DFT results

According to r2SCAN, VRuSi (space group F-43m) has a formation energy of -0.3 eV per atom.

According to r2SCAN+rVV10, NaAsTe2 (space group Cc) has a crystal density of 4.70 g/cm³, an energy relative to the most stable decomposition products of 28 meV per atom and a cohesive energy per atom of 2.72 eV per atom.

At the r2SCAN level, Ti2VB4 (space group Imm2) shows a crystal density of 4.89 g/cm³, an energy relative to the most stable decomposition products of 8 meV per atom, a cohesive energy per atom of 6.52 eV per atom and an electronic density of states at the Fermi level N(EF) of 0.33 per eV per atom.

At the r2SCAN+U level, Ag4NiPd3F12 (space group R3) shows a formation energy of -1.4 eV per atom.

At the r2SCAN+rVV10 level, Cr2F5 (space group C2/c) shows a formation energy of -2.9 eV per atom.

According to LDA, ordered Ge0.5Si0.5O2 (space group I-4) has a me* of 0.53 mₑ.

At the HSEsol level, PdSbS (space group P2_13) (same cell size and shape as NiSbS) shows a computed band-gap energy of 0.0 eV.

According to r2SCAN, L11 PtCu (external pressure of 3 GPa) has a lattice parameter along the a axis of 2.704 Å, a c-axis lattice parameter of 12.76 Å, a crystal density of 15.95 g/cm³, an average nearest-neighbor distance of 2.638 Å, a shortest Cu–X distance (X in the first shell) of 2.638 Å and a longest Cu bond length in the first coordination shell of 2.704 Å. Measurements on PtCu (L1_1 (rhombohedral, ordered), R-3m) at ambient pressure find a = 2.7, c = 12.9 Å. Measurements on PtCu (rhombohedral mineral, R-3m) at ambient pressure find a density of 15.63 g/cm³ (calculated from X-ray cell).

According to r2SCAN with independent particles and G0W0's gap, at long wavelengths, Ba3Sc2O5Te (space group P4/mmm) has a static birefringence Δn (IPA) of 0.043 and a zero-frequency IPA refractive index n(0) of 2.12.

At the GW (G₀W₀@PBE) level, zinc-blende CdS (space group F-43m) (+2% biaxial strain in the (111) plane) shows a computed band-gap energy of 1.8 eV. Measurements on unstrained CdS (sphalerite, F-43m) find a band gap of 2.4 eV.

At the r2SCAN+rVV10 level, MgRhCuSn (space group F-43m) shows an α_sol (flat surface) of 37 % and a localized surface plasmon resonance quality factor −ε1/ε2 at 800 nm of 2.72.

At the r2SCAN level, KNiGa8 (space group Fm-3m) shows a V/N of 20 Å^3/atom.

According to HSE06@PBE, K2Te (space group Fm-3m) has a computed band-gap energy of 3.0 eV.

According to PBEsol, Ba3Ge2C6H3 (space group R3m) has a crystal density of 4.74 g/cm³ and an electronic density of states at the Fermi level N(EF) of 0.16 per eV per atom.

At the r2SCAN level, Sr2Ir3Ga (space group R-3m) shows a net spin moment of 0.0 Bohr magnetons per atom.

According to r2SCAN, MgRhGe (space group P4/nmm) has a V/N of 17 Å^3/atom.

According to HSE06, Cs2(OH)Cl (space group P21/m) has a computed Eg (direct) of 5.44 eV.

According to PBEsol, Ti2Ta5Ga3C4 (space group Pmma) has a net spin moment of 0.0 Bohr magnetons per atom.

According to r2SCAN+rVV10, Bi2S2IBr (space group Pmm2) has a net spin moment of 0.0 Bohr magnetons per atom.

At the r2SCAN level, Mn3Ni12Rh8B6 (space group Fm-3m) shows a formation energy of -0.3 eV per atom.

At the PET-OMAD-S (machine-learned potential) level, CsCl-type IrGa (space group Pm-3m) shows a shear modulus (VRH average) of 72.19 GPa, a VRH-averaged elastic modulus E of 195.2 GPa, a C11 of 290.4 GPa, a C12 of 184.8 GPa, a C44 of 89.06 GPa and a Poisson's ratio νH in the Hill approximation of 0.352.

At the r2SCAN level, K3Cu3Sb2 (space group R-3m) shows a V/N of 28 Å^3/atom.

According to r2SCAN, Tl5Nb2S4Br9 (space group Immm) has a V/N of 30 Å^3/atom.

According to r2SCAN, CuPdCr4S8 (space group F-43m) has a largest atomic magnetic moment of 2.65 μ_B, a magnetisation μ0M of 0.45 T, an abs((N_↑ − N_↓)/(N_↑ + N_↓)) at EF of 54 % and an energy of the lowest non-ferromagnetic order relative to the ferromagnetic state of 29 meV per magnetic atom.